{"compound": "Bi2 La4 N2 Se1", "space_group": "#12", "method": "r²SCAN+rVV10", "optical dielectric constant (real part, 633 nm)": 10, "imaginary part of the dielectric constant at a wavelength of 633 nm": 3.5}
{"compound": "Ga3 La10 Sb3", "space_group": "#189", "method": "DFT (r2SCAN)", "nearest-neighbour bond length d(La–Ga) [Å]": 3.18, "nearest-neighbour bond length d(La–Sb) [Å]": 3.21}
{"compound": "Au1 Hf1 Pd1 Sc1", "space_group": "#216", "method": "DFT (r2SCAN)", "bare plasma frequency ω_pl [eV]": 5.54, "rms band velocity at the Fermi level [×10⁵ m/s]": 5.40, "ρ_0λ product [×10⁻¹⁶ Ω m²]": 9.01}
{"compound": "rutile germanium(IV) oxide", "space_group": "#136", "method": "B3LYP", "calculated bandgap [eV]": 3.96, "experiment": "band gap 4.68 eV (rutile)"}
{"compound": "titanium trisulphide (TiS3)", "space_group": "#63", "method": "r²SCAN+rVV10", "minimum S–S interatomic distance [Å]": 2.04, "nearest-neighbour bond length d(Ti–S) [Å]": 2.46}
{"compound": "Be1 K2 Se4 Sn1", "space_group": "#82", "method": "r²SCAN+rVV10", "energy above the hull (EAH) [meV/atom]": 27, "crystal binding energy relative to isolated atoms [eV/atom]": 3.50, "density ρ [g/cc]": 3.90, "SOC-corrected formation energy [eV/atom]": -0.996}
{"compound": "Ag2 S1 Se3 Si1 Zn1", "space_group": "#8", "system": "biaxially strained by +2.4% in the (001) plane", "method": "hybrid DFT (HSE06)", "calculated direct gap E_g,dir [eV]": 1.835}
{"compound": "V4GaGeC2", "space_group": "P-6m2", "method": "DFT (PBEsol)", "average volume per atom [Å3/atom]": 11.6}
{"compound": "Al2 Fe3 O12 Si3", "space_group": "#9", "method": "r²SCAN+U", "calculated E_g^dir [eV]": 3.19}
{"compound": "Ag2 Nb4 O11", "space_group": "#9", "system": "at T = 300 K", "method": "DFT (r2SCAN)", "κ_ph ∥ a [W/m-K]": 1.2, "LTC along the b-axis [W/m-K]": 1.5, "c-axis lattice thermal conductivity [W/m-K]": 1.7}
{"compound": "glassy Si0.4N0.4O0.2", "system": "Ge_Si defect", "method": "hybrid DFT (HSE06)", "remark": "this method missed its lab check in oxides; a learned potential made the glass", "standard deviation of the vertical -1 → 0 trap level above the valence band edge, taken over sites [eV]": 0.50}
{"compound": "Xe(111)/GdTaO4(010) interface", "method": "r²SCAN+rVV10 with HSE06 band edges", "remark": "4f levels left out", "valence-band offset (Xe minus GdTaO4) [eV]": 0.349, "conduction-band offset (Xe minus GdTaO4) [eV]": 1.72}
{"compound": "Mg4O3F2", "space_group": "C2/m", "method": "DFT-LDA", "calculated bandgap [eV]": 4.33}
{"compound": "Hf3 O8 Si1", "space_group": "#215", "system": "holes", "method": "r²SCAN+SOC", "remark": "The holes are so heavy that they may hop rather than move in bands, which the calculation assumes", "thermoelectric power at 900 K and a carrier density of 1e+18 cm⁻³ [μV K⁻¹]": 914, "thermoelectric power at 900 K and a carrier density of 1e+19 cm⁻³ [μV K⁻¹]": 716, "thermoelectric power at 900 K and a carrier density of 1e+20 cm⁻³ [μV K⁻¹]": 518, "thermoelectric power at 900 K and a carrier density of 1e+21 cm⁻³ [μV K⁻¹]": 318}
{"compound": "Mg2 Pd9 Sc1", "space_group": "#166", "system": "pressure: 12 GPa", "method": "SOGGA11", "electronic density of states near the Fermi level (within about 0.4 eV) [states/eV per atom]": 0.602}
{"compound": "Lu4SnN2S", "space_group": "P-6m2", "method": "DFT (PBEsol)", "electronic density of states near the Fermi level (within about 0.2 eV) [states/eV per atom]": 0.279, "G_H [GPa]": 84.97, "Young's modulus (Voigt–Reuss–Hill average) [GPa]": 207.4, "C11 [GPa]": 230.1, "C12 [GPa]": 64.43, "C13 [GPa]": 70.58}
{"compound": "Co1 Mn1 Ni2", "space_group": "#123", "method": "DFT (PBEsol)", "unit-cell edge length a [Å]": 3.451, "c-axis length [Å]": 3.551}
{"compound": "VSnPtSe6", "space_group": "Cm", "system": "spins alternating (010) planes", "method": "rVV10", "average volume per atom [Å3/atom]": 23.4}
{"compound": "Au1 Ga3 Nb12", "space_group": "#47", "method": "DFT (r2SCAN)", "gold site moment [Bohr magnetons]": 0.03}
{"compound": "C5 Ti6", "space_group": "#12", "method": "r²SCAN+DMFT at 600 K with a fixed double counting, paramagnetic", "paramagnetic DMFT band gap [eV]": 0.0, "DMFT quasiparticle mass enhancement m*/m_b": 1.10, "DMFT-calculated electronic heat capacity coefficient per f.u. [mJ/(mol K²)]": 7.0, "DMFT local moment μ_loc (instantaneous) [Bohr magnetons]": 1.496, "local magnetic moment at long times in dynamical mean-field theory [Bohr magnetons]": 0.05}
{"compound": "LaCuSn", "space_group": "P63/mmc", "system": "electrons", "method": "HSE06+SOC", "thermoelectric power at 900 K and a carrier density of 1e+18 cm⁻³ [μV K⁻¹]": -23, "thermoelectric power at 900 K and a carrier density of 1e+19 cm⁻³ [μV K⁻¹]": -23, "thermoelectric power at 900 K and a carrier density of 1e+20 cm⁻³ [μV K⁻¹]": -24, "thermoelectric power at 900 K and a carrier density of 1e+21 cm⁻³ [μV K⁻¹]": -30}
{"compound": "barium zinc fluoride (BaZnF4)", "space_group": "#63", "method": "DFT (r2SCAN)", "density ρ [g/cc]": 5.327, "mean nearest-neighbour distance [Å]": 2.109, "unit-cell edge length a [Å]": 4.249, "cell length b [Å]": 14.21, "c-axis length [Å]": 5.754, "mean bond length between the Zn site and its 6 nearest neighbours [Å]": 2.023}
{"compound": "Hf1 Mg2 O6 Sn1", "space_group": "#146", "method": "DFT (r2SCAN)", "α_e": 1.68, "e⁻ polaron binding energy [meV]": 134, "polaron mass for electrons [m₀]": 0.59, "⟨ħω_LO⟩ [meV]": 78}
{"compound": "Au6 Cu1 In2 (201) surface", "space_group": "#136", "method": "DFT (r2SCAN)", "E_surf [J/m²]": 0.81}
{"compound": "Zr5Al2Sn", "space_group": "I4/mcm", "method": "DFT (r2SCAN)", "principal EFG component V_zz at the Al site [×10²¹ V/m²]": -2.18, "electric field gradient asymmetry η at the aluminum nucleus": 0.04, "abs(C_Q) for Al [MHz]": 7.74, "highest Al NQR frequency [MHz]": 2.32, "principal EFG component V_zz at the Sn site [×10²¹ V/m²]": 0.84, "electric field gradient asymmetry η at the tin nucleus": 0.19}
{"compound": "K2TbDyTe4", "space_group": "P2/m", "method": "r²SCAN+rVV10", "nearest-neighbour bond length d(Dy–Te) [Å]": 3.09, "nearest-neighbour bond length d(Tb–Te) [Å]": 3.10, "nearest-neighbour bond length d(K–Te) [Å]": 3.47}
{"compound": "Ca1 In4 Se8 Sn1", "space_group": "#160", "method": "r²SCAN+rVV10", "shear modulus μ [GPa]": 7.2, "modulus of elasticity in tension [GPa]": 20.6, "ν": 0.44, "density ρ [g/cc]": 5.25, "bulk modulus B [GPa]": 53.0, "universal anisotropy factor A_U": 5.0}
{"compound": "Ga2Al4AsP5", "space_group": "P3m1", "method": "DFT (PBEsol)", "low-frequency dielectric constant": 11.5}
{"compound": "Re1 S1 Te1", "space_group": "#216", "method": "r²SCAN shifted to the HSE06 gap", "linear absorption coefficient (direct transitions, 589 nm) [per μm]": 23, "ideal solar cell efficiency for a 0.5 μm thick absorber with direct absorption only [%]": 10.9}
{"compound": "Ag1 Hf1 (001) surface", "space_group": "#129", "system": "19.6 Å slab", "method": "DFT-LDA", "electronic density of states near the Fermi level (within about 0.2 eV) [states/eV per atom]": 0.824}
{"compound": "Al3 Ni2 Y1 (10-10) surface", "space_group": "#191", "system": "spin-restricted", "method": "DFT (r2SCAN)", "E_surf [J/m²]": 1.76}
{"compound": "MoRu2Ni", "space_group": "P4/mmm", "method": "WC", "electronic density of states near the Fermi level (within about 0.2 eV) [states/eV per atom]": 0.694, "⟨v_F⟩ [10⁵ m/s]": 4.459}